{"formula": "NiGaCrO4", "sg": "Imma", "xc": "r2SCAN+U", "bulk modulus K [GPa]": 214}
{"formula": "GdYAg2Se4", "sg": "Cmm2", "xc": "DFT (r2SCAN)", "Vzz at the Y nucleus [×10²¹ V/m²]": -0.57, "EFG asymmetry parameter η at the Y site": 0.88}
{"formula": "FeCoPd4", "sg": "P4/mmm", "xc": "PBEsol+DMFT", "largest long-lived d-shell local moment in the paramagnetic state [μ_B]": 2.938, "largest instantaneous d-shell magnetic moment [μ_B]": 3.065}
{"formula": "Bi(0001)/SnO2-terminated cubic perovskite-type BaSnO3(001)", "xc": "r2SCAN+rVV10", "remark": "this method failed a lab check: a work of adhesion's change between two substrates", "separation work [J/m²]": 0.740, "wetting angle θ [°]": 0}
{"formula": "FeNiRh4Ga2", "sg": "P4/mmm", "xc": "DFT (r2SCAN)", "interband ε2 at 0.5 eV": 10, "interband ε2 at 0.75 eV": 15, "interband ε2 at 1 eV": 21, "interband ε2 at 1.25 eV": 30, "interband ε2 at 1.5 eV": 33, "interband ε2 at 2 eV": 30}
{"formula": "NaY(PO4)F", "sg": "C2/m", "case": "Cr on Y's site, in the growth that favours it most", "xc": "r2SCAN with HSE06 band edges", "remark": "further charges may be stable", "formation energy ΔEf with the Fermi level at the center of the bandgap [eV]": 2.25}
{"formula": "Ba9La2S12", "sg": "C2/m", "xc": "r2SCAN+rVV10", "∂Eg/∂p [meV/GPa]": -36.0, "theoretical hydrostatic deformation potential of the gap (dE_g/dlnV) [eV]": 1.65, "bulk modulus [GPa]": 45.7}
{"formula": "amorphous La-Hf-Bi-O (cation ratio La:Hf:Bi = 50:36:14)", "xc": "DFT (r2SCAN)", "remark": "a learned potential made the glass", "static relative permittivity": 23.2}